## (100) W2FeB2 surface (P4/mbm), B termination above W
r²SCAN results
work function: 4.8 eV

## Ra2ZnP2 (Ibam)
r²SCAN+rVV10 results
energy above hull: 0.0 meV/atom
cohesive energy: 3.41 eV/atom
density: 6.36 g/cm³
formation energy with spin-orbit coupling: -0.985 eV/atom

## Pb2ZnNpS5 (Cmc21)
r²SCAN results
energy above hull: 33 meV/atom
cohesive energy: 4.03 eV/atom
density: 6.67 g/cm³
formation energy with spin-orbit coupling: -1.049 eV/atom

## CuInZrSe3 (P21/m)
r²SCAN results
mean Bader charge (Cu): 0.32 e
mean Bader charge (In): 0.71 e
mean Bader charge (Zr): 1.99 e
mean Bader charge (Se): -1.01 e

## Ca8Pt2Ag (Cm)
r²SCAN results
states at the Fermi level: 0.72 per eV per atom

## NiRuGe2 (Pmc21), Mössbauer hyperfine parameters of 99Ru
r²SCAN results
isomer shift against Ru metal (Ru): -0.53 mm/s
quadrupole coupling (Ru): 0.55 mm/s
field gradient Vzz (Ru): 7.08 ×10²¹ V/m²
field gradient's asymmetry (Ru): 0.37

## C5H5AgO4 (C2/c)
r²SCAN+rVV10 results
mean Bader charge (Ag): 0.68 e
mean Bader charge (H): 0.08 e
mean Bader charge (C): 0.75 e
mean Bader charge (O): -1.21 e

## CaTi2O4 (Cmcm)
r²SCAN+U with independent particles and r²SCAN+U's gap, at long wavelengths results
long-wave birefringence by independent particles: 0.011
long-wave refractive index by independent particles: 2.25

## Mg4Ni3In (P4/mmm)
SCAN+rVV10 results
remark: doubtful: it includes the strain energy of another functional's geometry
energy of formation: -0.1 eV per atom

## MgNiTi2O6 (R3), evaluated at temperature T = 300 K
r²SCAN+U results
cubic forces at classical thermal displacements percent of harmonic: 14
four phonon percent of heat carrying phonons scattering: 4
tunnelling percent of conductivity: 4

## Ta4W2Mo3 (P-3m1)
r²SCAN results
shear modulus: 92.0 GPa
Young's modulus: 246 GPa
Poisson ratio: 0.34
density: 15.3 g/cm³
hydrostatic bulk modulus: 251 GPa
universal anisotropy index: 0.36

## LaI2Cl (Cmcm)
r²SCAN+rVV10 results
energy above hull: 29 meV/atom
cohesive energy: 4.23 eV/atom
density: 4.89 g/cm³
formation energy with spin-orbit coupling: -2.102 eV/atom

## Hf2Ti4TaNb2 (P-1)
r²SCAN results
unscreened plasma energy of free electrons: 2.33 eV
least unscreened plasma energy over polarisations: 1.83 eV
lowest plasmon: 18.69 eV
sunlight absorbed by an opaque piece: 39 %
daylight through a 10 nm film: 15 %
width of hyperbolic range: 0.00 eV

## ordered Sn1.5Si0.5S3 (R3)
rev-vdW-DF2 results
density: 4.086 g/cm³
mean distance to the nearest neighbour: 2.435 Å
lattice constant a: 6.421 Å
lattice constant c: 19.69 Å
mean distance from Si to its 3 nearest neighbours: 2.321 Å
mean distance from Sn to its 3 nearest neighbours: 2.664 Å

## InGa2Al3As4BiSb (Cm)
PBEsol results
volume: 26 Å³ per atom

## (100) defect chalcopyrite ZnIn2Te4 surface, Te termination above Te and ZnIn2, from the bulk band edges
r²SCAN+rVV10 results
surface electron affinity: 4.5 eV

## BaAg2Al5 (Immm)
r²SCAN results
energy of formation: -0.2 eV per atom

## Ba2CuAuO4 (P4/mmm)
r²SCAN results
hydrostatic bulk modulus: 75.5 GPa

## amorphous Si0.57Sc0.23Y0.2OxNy (N/(N+O) = 0.29)
a learned potential results
density: 3.491 g/cm³
number density: 78.937 atoms/nm³
mean coordination of the cations: 4.925

## Ba2CaAl2P4 (C2/m), Al-on-Ca antisite defect, Δμ at the growth limit of lowest defect ΔHf
r²SCAN+rVV10 with HSE06 band edges results
formation energy with Fermi level at valence band top (charge +1): 0.26 eV
formation energy with Fermi level at valence band top (charge 0): 1.25 eV

## K3VO3S (P21/m), Si on V's site
r²SCAN with HSE06 band edges results
zero phonon line (electron capture at charge 0): 3.24 eV
relaxation energy (electron capture at charge 0): 0.67 eV
mean phonon energy (electron capture at charge 0): 41 meV
lower bound on the Huang Rhys factor (electron capture at charge 0): 16.3
classical barrier to nonradiative capture (electron capture at charge 0): 2.46 eV
emission peak if radiative (electron capture at charge 0): 2.57 eV

## Ca4TiSn3Si4O20 (P-1)
r²SCAN results
elastic constant (C24): -14.9 GPa
elastic constant (C25): -23.6 GPa
elastic constant (C26): 9.1 GPa
elastic constant (C34): -39.3 GPa
elastic constant (C35): 18.8 GPa
elastic constant (C36): -17.0 GPa

## Sc10Ga3Sb3 (P-62m)
r²SCAN+rVV10 results
share of the equilibrium shape on {0001}: 8.7 %

## Hf4ZnInC2 (P-6m2)
r²SCAN results
interband ε2 (0.5 eV): 25
interband ε2 (0.75 eV): 31
interband ε2 (1 eV): 28
interband ε2 (1.25 eV): 20
interband ε2 (1.5 eV): 19
interband ε2 (2 eV): 12